CsY₂TlS₄ (cesium yttrium thallium sulfide) (space group #187) was studied in HSE06, where its lowest zone-center optical phonon frequency (negative if imaginary) equals 35.93 cm^-1.
intermetallic Nb₂Ti₃Ir (space group #166) was studied in PBEsol, where its lowest zone-center optical phonon frequency (negative if imaginary) equals 85.19 cm^-1.
Within r2SCAN+rVV10, SnGeTe3 (space group R-3) is found to have a lowest zone-center optical phonon frequency (negative if imaginary) of 37.21 cm^-1.
Within PET-OMat-S (machine-learned potential), intermetallic Co₈Al (space group #139) is found to have a lowest zone-center optical phonon frequency (negative if imaginary) of 157.4 cm^-1.
Within PET-MAD-S 1.6+D3(BJ) (machine-learned potential), C₇H₁₀O₅ (space group #4) (at a pressure of 2 GPa) is found to have a lowest zone-center optical phonon frequency (negative if imaginary) of 59.11 cm^-1.
AlAs₃Ga₂InSb (space group #8) (ε_biax = +2% in the (100) plane, all other strains zero) was studied in r2SCAN, where its lowest zone-center optical phonon frequency (negative if imaginary) equals 69.51 cm^-1.
Within r2SCAN, CdHfN₂ (cadmium hafnium nitride) (space group #156) is found to have a lowest zone-center optical phonon frequency (negative if imaginary) of 63.69 cm^-1.
RbKLiTiOF5 (space group Imm2) was studied in SevenNet-l3i5 (machine-learned potential), where its lowest zone-center optical phonon frequency (negative if imaginary) equals 86.64 cm^-1.
intermetallic La₅Ag (space group #123) ((110) plane strained biaxially by +2%) was studied in PET-OMat-S (machine-learned potential), where its lowest zone-center optical phonon frequency (negative if imaginary) equals 38.77 cm^-1.
intermetallic LuHgSn₂ (space group #129) was studied in PBEsol, where its lowest zone-center optical phonon frequency (negative if imaginary) equals 40.38 cm^-1.
Within PET-OMat-S+D3(BJ) (machine-learned potential), RbKLi₂Se₂ (rubidium potassium lithium selenide) (space group #99) is found to have a lowest zone-center optical phonon frequency (negative if imaginary) of 80.78 cm^-1.
Within HSE06, HfAlSe (hafnium aluminum selenide) (space group #129) is found to have a lowest zone-center optical phonon frequency (negative if imaginary) of 85.84 cm^-1.
Within r2SCAN, Cu4MnSe4 (space group I-42m) is found to have a lowest zone-center optical phonon frequency (negative if imaginary) of 66.07 cm^-1.
Mg₆HfO₈ (magnesium hafnium oxide) (space group #225) was studied in r2SCAN, where its lowest zone-center optical phonon frequency (negative if imaginary) equals 154.2 cm^-1, its average high-frequency dielectric constant equals 3.154, its static refractive index n(0) averaged over directions equals 1.776 and its extraordinary minus ordinary refractive index equals 0.000.
Within HSE06, CaIn4Bi2 (space group C2/m) is found to have a lowest zone-center optical phonon frequency (negative if imaginary) of 35.78 cm^-1.
Within Stillinger-Weber (force field), Cd₂Hg₂SSe₃ (space group #156) is found to have a lowest zone-center optical phonon frequency (negative if imaginary) of 37.27 cm^-1.
Within SevenNet-0 (machine-learned potential), MgCd₂ZnS₄ (magnesium cadmium zinc sulfide) (space group #160) is found to have a lowest zone-center optical phonon frequency (negative if imaginary) of 36.46 cm^-1.
Within PBEsol, KRhSe₂ (potassium rhodium selenide) (space group #160) is found to have a lowest zone-center optical phonon frequency (negative if imaginary) of 99.25 cm^-1.
intermetallic Mo₆AgNi (space group #200) was studied in HSE06, where its lowest zone-center optical phonon frequency (negative if imaginary) equals 124.2 cm^-1.
intermetallic CoNiCu (space group #107) was studied in SevenNet-0 (machine-learned potential), where its lowest zone-center optical phonon frequency (negative if imaginary) equals 138.8 cm^-1.
Within r2SCAN, BeCdSe2 (space group Cm) (at 1.5 GPa) is found to have a lowest zone-center optical phonon frequency (negative if imaginary) of 37.62 cm^-1, an average high-frequency dielectric constant of 6.164 and a static refractive index n(0) averaged over directions of 2.483.
Ga₄HgP₄Se (space group #160) was studied in PBEsol, where its lowest zone-center optical phonon frequency (negative if imaginary) equals 23.27 cm^-1.
Ge₄Hf₃Sb₄Zr (space group #107) (at a pressure of 1 GPa) was studied in PET-OMat-S (machine-learned potential), where its lowest zone-center optical phonon frequency (negative if imaginary) equals 76.20 cm^-1.
Within HSE06, intermetallic ZrAgCuSn (space group #216) is found to have a lowest zone-center optical phonon frequency (negative if imaginary) of 112.6 cm^-1.